Simulation summary

Compound  Space group  Case  Functional  Remark  Result  observed
C4H8N2OS  P2_1/c, #14  at p = 2 GPa  rVV10  without LO-TO splitting  maximum zone-center phonon frequency (no LO-TO splitting) 3413 cm⁻¹  -
BaAg2SiO4  I-42m, #121  -  r2SCAN meta-GGA  -  mean Bader charge on silver atoms 0.59 e; mean Bader charge on barium atoms 1.57 e; mean Bader charge on silicon atoms 3.29 e; mean Bader charge on oxygen atoms -1.51 e  -
CdSn2I6  R-3, #148  -  HSE06 hybrid DFT  -  calculated Eg^dir 2.91 eV  -
TiFe2Sn  P4/mmm  on the lattice of TiFe2Al  HSE06 hybrid DFT  -  calculated minimum vertical band gap 0.499 eV; largest on-site spin moment 0.000 μ_B  -
Li4RhO4  P-1, #2  -  r2SCAN meta-GGA  -  Rh atomic magnetic moment μ(Rh) 0.55 μ_B  -
Ti2AuN  Cmcm  -  r2SCAN meta-GGA  metallic, and in good metals electrons carry most of the heat  Pugh's ratio B/G 2.44; compressional wave velocity 5.52 km/s; transverse elastic wave velocity vt 2.84 km/s; mean acoustic wave velocity 3.18 km/s; T_Debye 401 K; minimum lattice contribution to the thermal conductivity 1.1 W/(m K)  -
CoSc2O4  Fd-3m, #227  -  r2SCAN+U  -  Pugh's ratio B/G 2.19; compressional wave velocity 7.92 km/s; transverse elastic wave velocity vt 4.22 km/s; mean acoustic wave velocity 4.71 km/s; T_Debye 614 K; minimum lattice contribution to the thermal conductivity 1.7 W/(m K)  -
Yb4Sb2O  I4/mmm, #139  -  GGA-PBEsol  -  lowest optical phonon frequency at Γ (imaginary shown as negative) 60.16 cm⁻¹  -
orthorhombic perovskite GdGaO3  -  (001) slab, terminated by O over 2 O and Gd, from the bulk band edges  HSE06 hybrid DFT  -  surface ionization potential (IP) 6.9 eV  -
TaW2Mo  F-43m, #216  -  r2SCAN+SOC  -  atomic volume 16 Å³ per atom  -
In3Ga2As5  P4/mmm, #123  -  HSE06 hybrid DFT  -  calculated band-gap energy 0.0 eV  -
DyGa2  P6/mmm  -  r2SCAN meta-GGA  -  compression modulus 84 GPa  -
ScW4O12  C2/m, #12  -  r2SCAN+U  -  plasma energy 2.92 eV; √⟨v_F²⟩ 6.43 ×10⁵ m/s; product of resistivity and mean free path 37.5 ×10⁻¹⁶ Ω m²; ħω_p,min 2.03 eV; largest principal value of ωp 3.91 eV; figure of merit ρλ along the optimal transport axis 21.9 ×10⁻¹⁶ Ω m²  -
rutile SnO2  P42/mnm  -  RPBE  -  lattice constant a 4.875 Å; cell length c 3.251 Å  a = 4.737, c = 3.186 Å (tetragonal)
Mg6PtGa  I4/mmm, #139  -  r2SCAN meta-GGA  -  Im ε_inter at ħω = 0.5 eV 85; Im ε_inter at ħω = 0.75 eV 67; Im ε_inter at ħω = 1 eV 64; Im ε_inter at ħω = 1.25 eV 44; Im ε_inter at ħω = 1.5 eV 32; Im ε_inter at ħω = 2 eV 17  -
FePdAgAu  P4mm, #99  -  r2SCAN meta-GGA  -  plasma energy 6.07 eV; √⟨v_F²⟩ 6.31 ×10⁵ m/s; product of resistivity and mean free path 11.0 ×10⁻¹⁶ Ω m²; ħω_p,min 5.98 eV; largest principal value of ωp 6.11 eV; figure of merit ρλ along the optimal transport axis 10.1 ×10⁻¹⁶ Ω m²  -